First-principles data

## Zr3TiZn2N2 in Pm
DFT (r2SCAN) results
unit cell volume: 121.5 Å³
number of formula units Z: 1

## tantalum phosphide (TaP) in P-62m
SCAN results
unit cell volume (6 atoms): 105.5 Å³

## La3Pd6Zn2Al in P-3m1
DFT (PBEsol) results
unit cell volume (12 atoms): 239.2 Å³

## Ga3I2Br in Cmcm
r2SCAN+rVV10 results
unit cell volume (Z = 4): 751.7 Å³

## CdCl2 in C2/m
r2SCAN+D4 results
unit cell volume (Z = 6): 467.8 Å³

## Mg3Al in I4/mmm
DFT (r2SCAN) results
unit cell volume (8 atoms): 165.6 Å³
volume per atom: 20.70 Å³

## DyNiGa in Pnma
DFT (r2SCAN) results
unit cell volume: 211.0 Å³
number of atoms in the cell: 12

## Cs3CeY2Se6 in C2/m
r2SCAN+rVV10 results
unit cell volume: 791.3 Å³
number of formula units Z: 2

## B5AlP4As2 in P3m1
DFT (PBEsol) results
unit cell volume (12 atoms): 161.7 Å³

## HgSnF6 in R-3
DFT (r2SCAN) results
unit cell volume (hexagonal axes): 365.3 Å³
number of formula units Z: 3

## InAl4N2P3 in R3m
SOGGA11 results
unit cell volume (hexagonal axes): 515.3 Å³
number of formula units Z: 3

## tantalum diselenide (TaSe2) in P21/c
DFT (PBEsol) results
unit cell volume (Z = 4): 262.3 Å³

## V4AuAlC2 in P-6m2
DFT (PBEsol) results
unit cell volume: 95.27 Å³
number of formula units Z: 1

## Cs2Ag3InSe4 in P42/nnm
r2SCAN+rVV10 results
unit cell volume: 563.2 Å³
number of formula units Z: 2

## L12 Pd3Sn in Pm-3m
SevenNet-l3i5 (machine-learned potential) results
unit cell volume: 66.22 Å³
number of formula units Z: 1
volume per atom: 16.56 Å³

## HfPtZn in Cmcm
DFT (r2SCAN) results
unit cell volume (12 atoms): 203.6 Å³

## NbWNO7 in Imm2
DFT (r2SCAN) results
unit cell volume: 244.8 Å³
number of formula units Z: 2
volume per atom: 12.24 Å³

## CaMgNbN3 in C2
PET-MAD-S 1.6 (machine-learned potential) results
unit cell volume: 336.4 Å³
number of formula units Z: 4
volume per atom: 14.02 Å³

## TaSe5 in Cmcm
r2SCAN+D3(BJ)-ATM results
unit cell volume (Z = 4): 599.4 Å³

## CsRb2Ag3As2 in R-3m
WC results
unit cell volume (hexagonal axes, Z = 3): 709.0 Å³

## Au2In2PbSb in R3m
DFT (r2SCAN) results
unit cell volume (hexagonal axes): 461.9 Å³
number of atoms in the cell: 18

## Hf3C2 in R-3m
r2SCAN+rVV10 results
unit cell volume (hexagonal axes, 15 atoms): 221.4 Å³

## lithium zinc iodide (Li2ZnI4) in Cmmm
DFT (r2SCAN) results
unit cell volume (Z = 2): 421.7 Å³
volume per atom: 30.12 Å³

## cubic barium yttrium tantalate
PBE+D3 results
unit cell volume: 605.6 Å³
number of formula units Z: 4

## YHgTl in P-3m1
DFT (r2SCAN) results
unit cell volume (6 atoms): 154.6 Å³
volume per atom: 25.77 Å³

## Fe4CoSi in P4/mmm
DFT (r2SCAN) results
unit cell volume (6 atoms): 66.90 Å³

## Fe2F5·2H2O in C2/c
r2SCAN+U results
unit cell volume (Z = 4): 538.7 Å³

## ordered KSe0.75S0.25 in P3m1
r2SCAN+D3(BJ) results
unit cell volume: 255.2 Å³
number of atoms in the cell: 8

## Mg4GaSn4 in I4/mmm
DFT (r2SCAN) results
unit cell volume: 415.6 Å³
number of formula units Z: 2

## In5Al3N4Sb4 in R3m
PET-OMAD-S (machine-learned potential) results
unit cell volume (hexagonal axes): 972.7 Å³
number of formula units Z: 3

## GaBPAs in P3m1
PET-MAD-S 1.6 (machine-learned potential) results
unit cell volume: 67.17 Å³
number of formula units Z: 1
volume per atom: 16.79 Å³

## AuInS2 in P3m1
DFT (PBE) results
unit cell volume: 106.4 Å³
number of atoms in the cell: 4
volume per atom: 26.59 Å³